In2AlPAs2 in Cm | LDA | conventional cell volume 294.8 Å³ | number of formula units Z 2
bismuth telluride Bi2Te3 in R-3m | PBE+D3(BJ) | conventional cell volume (hexagonal axes, 15 atoms) 504.7 Å³